Computed values

crystal; space group; theory; result
orthorhombic Nd2Ni7Si4; Pmn21, no. 31; PBE; "unit-cell volume 375.7 Å³; number of formula units Z 2"
LaCm3Co8; P-4m2; r2SCAN; volume of the unit cell (12 atoms) 193.3 Å³
monoclinic PtSeTe; C2/m, no. 12; rVV10; "volume of the conventional unit cell (12 atoms) 294.7 Å³; volume per atom 24.56 Å³"
cubic TiIrCoPt; F-43m, no. 216; optPBE-vdW; volume of the conventional unit cell (16 atoms) 233.9 Å³
hexagonal NaCoO2; P63/mmc, no. 194; r2SCAN+U; unit cell volume (Z = 4) 149.3 Å³
orthorhombic Cd4SeTe3; Pmm2, no. 25; PBEsol; "unit-cell volume 260.5 Å³; number of formula units Z 1; volume per atom 32.56 Å³"
triclinic C8H10FNO; P-1, no. 2; HSE06+D3; "unit cell volume 364.1 Å³; number of formula units Z 2"
La2Pd2Ge; P4/mbm; PBEsol; "unit cell volume 225.6 Å³; number of atoms in the cell 10"